Simulation summary

PBEsol predicts that ZrAuIn intermetallic (F$\bar{4}$3m, cubic) has a unit cell volume of 264.9 Å³, a number of atoms in the cell of 12 and a volume per atom of 22.07 Å³. r2SCAN+SOC predicts that Ta2Nb4CN2 (C2) has a unit cell volume (18 atoms) of 243.8 Å³. PBEsol predicts that Sr$_{3}$CuRuO$_{6}$ (strontium copper ruthenium oxide) (C2/c, monoclinic) has a unit cell volume of 593.2 Å³ and a number of formula units Z of 4. r2SCAN+rVV10 gives As1 Cd1 P1 Sn1 (R3m, rhombohedral) a unit cell volume (hexagonal axes, 12 atoms) of 321.2 Å³. r2SCAN+rVV10 gives Ag4 As1 Ba2 Sb3 (P$\bar{4}$m2, tetragonal) a unit cell volume of 259.0 Å³ and a number of atoms in the cell of 10. PET-OMat-S (machine-learned potential) gives HfTi$_{5}$Ga$_{4}$ intermetallic (P4/m, tetragonal) a unit cell volume (10 atoms) of 169.9 Å³. r2SCAN gives Sc2NiSb2 (Pn-3m) a unit cell volume (10 atoms) of 219.3 Å³. r2SCAN predicts that tantalum dinitride (TaN$_{2}$) (I4/mcm, tetragonal) has a unit cell volume of 108.4 Å³ and a number of formula units Z of 4. r2SCAN+rVV10 gives InGa3SeS3 (R3m) a unit cell volume (hexagonal axes) of 564.2 Å³ and a number of formula units Z of 3. MACE-MPA-0+D3(BJ) (machine-learned potential) gives CaSc$_{2}$ZrO$_{6}$ (calcium scandium zirconium oxide) (R3, rhombohedral) a unit cell volume (hexagonal axes, Z = 3) of 378.8 Å³. HSE06 predicts that Sr$_{3}$Co$_{2}$O$_{6}$ (strontium cobalt oxide) (R$\bar{3}$c, rhombohedral) has a unit cell volume (hexagonal axes, Z = 6) of 829.0 Å³. r2SCAN+rVV10 predicts that Cd1 Ge1 In10 Se6 Te12 (P1, triclinic) has a unit cell volume of 1005 Å³ and a number of formula units Z of 1. PBEsol gives RuCoB2 (P21/m) a unit cell volume of 68.90 Å³ and a number of atoms in the cell of 8. HSE06 gives Os$_{2}$O$_{5}$ (osmium oxide) (C2/m, monoclinic) a unit cell volume (Z = 2) of 177.1 Å³ and a volume per atom of 12.65 Å³. LDA gives MnVS3 (C2/m) a unit cell volume of 343.9 Å³ and a number of formula units Z of 4. r2SCAN gives LuScSi (I4/mmm) a unit cell volume of 261.1 Å³ and a number of atoms in the cell of 12.